Calculated properties

formula	space group	system	method	remark	result
ordered SnTe₀.₂₅Se₀.₇₅	No. 6	-	r2SCAN+rVV10	-	bulk over shear modulus 1.54; longitudinal sound speed 2.98 km/s; transverse sound speed 1.76 km/s; mean sound speed 1.95 km/s; Debye temperature 190 K; minimum lattice thermal conductivity 0.39 W/(m K)
AuScO₂	No. 194	-	PBEsol	-	volume 13.6 Å³ per atom
AuSb₂Se	No. 47	-	r2SCAN	-	states at the Fermi level per eV per atom of its element (Au 5d) 0.11; states at the Fermi level per eV per atom of its element (Sb 5s) 0.028; states at the Fermi level per eV per atom of its element (Sb 5p) 0.53; states at the Fermi level per eV per atom of its element (Se 4p) 0.16
Ru2VO5	P2/c	-	r2SCAN+U	-	volume 10.6 Å³ per atom
In₄CdAs₄Te	No. 12	-	r2SCAN+rVV10	-	computed band gap 0.00 eV
MgAl4SiP6	P21	-	r2SCAN	-	lattice thermal conductivity in its best direction at 300 K by the Boltzmann equation in r2SCAN 42.36 W/(m K)
Mg2Ni7	C2/m	-	r2SCAN	-	resistivity times mean free path along worst axis 11.5 ×10⁻¹⁶ Ω m²; spin polarisation of current 31 %
Na3Cd2IrO6	C2/m	-	HSE06	-	computed least direct gap 1.31 eV
C₄H₈Cl₂CoO₂	No. 15	-	r2SCAN+rVV10 and HSE06	-	highest polar longitudinal frequency 3128 cm-1
NaGe6As6	C2/m	-	r2SCAN	-	states at the Fermi level 0.32 per eV per atom
Mo2Te3Se	P3m1	electrons	HSE06 with spin–orbit coupling	-	Seebeck coefficient at 600 K (doping 1e+18 per cm³) -642 μV/K; Seebeck coefficient at 600 K (doping 1e+19 per cm³) -446 μV/K; Seebeck coefficient at 600 K (doping 1e+20 per cm³) -260 μV/K; Seebeck coefficient at 600 K (doping 1e+21 per cm³) -104 μV/K
IrKH₂Cl₈	No. 2	-	HSE06	-	computed least direct gap 1.18 eV
Li2GeO3	Cmc21	N on O's site, site 4a at 0 0.37 0.86	r2SCAN with HSE06 band edges	further charges may be stable	unpaired electrons (charge 0) 1; unpaired electrons (charge -1) 0.00
MnMgSe₂	No. 115	-	evGW0@r2SCAN	-	computed band gap 2.74 eV
MnRbSbI₆	No. 149	-	r2SCAN+U+rVV10	-	nearest neighbours (Mn–I) 2.92 Å; nearest neighbours (Sb–I) 3.03 Å; nearest neighbours (Rb–I) 3.57 Å
Ir₃Si (101) [I4/mcm] on LiTa₃O₈ (010) [C2/c]	-	-	r2SCAN+rVV10 with HSE06 band edges	this method failed a lab check: a barrier's change between two metals on one substrate	electron barrier 1.33 eV; hole barrier 3.58 eV
AgRuTiY	No. 99	constrained to the YScRuAg lattice	PBEsol	-	density of states within about 0.2 eV of the Fermi level 0.892 states/eV per atom; mean Fermi velocity 2.960 10⁵ m/s; Drude plasma energy (mean over directions) 3.721 eV; Drude plasma energy (in the basal plane) 3.778 eV; Drude plasma energy (along c) 3.604 eV; resistivity times mean free path, ρλ (mean over directions) 12.60 10⁻¹⁶ Ω m²
jeremejevite (Al₆B₅O₁₅F₃)	-	T = 600 K	r2SCAN	-	median speed (heat carriers along the worst direction) 3.2 km/s; median lifetime (heat carriers along the worst direction) 4.8 ps
AmRa₂F₈	No. 12	-	r2SCAN	-	sizes of spin moments (with spin-orbit coupling, Am) 4.34 μB; net spin moment (with spin-orbit coupling) 4.84 μB per formula unit
La3Sc2Se7	C2/m	-	r2SCAN+rVV10	-	elastic constant (C44) 33.9 GPa; elastic constant (C55) 26.6 GPa; elastic constant (C66) 47.5 GPa; elastic constant (C15) 0.2 GPa; elastic constant (C25) -0.6 GPa; elastic constant (C35) 5.3 GPa
SnPbO₄	No. 65	-	HSE06	-	energy of formation -1.20 eV per atom
ordered AlSb₀.₅As₀.₅	No. 115	T = 300 K	r2SCAN+rVV10	-	frequency below which heat is carried (50%) 60 cm-1; frequency below which heat is carried (90%) 112 cm-1
ScRuPtSn	I-4m2	-	PBEsol	-	elastic Debye temperature 352.5 K
Np₂UK₂Te₆	No. 12	-	r2SCAN+rVV10	-	net moment 0.91 μB per atom